First-principles data

the study of adsorption in HSE06 (starting from r2SCAN's structures) gives the (010) surface plane of Gd4Al4O11 (space group Pm) a ΔE_ads(CO) at the HSE06 level of -1.71 eV.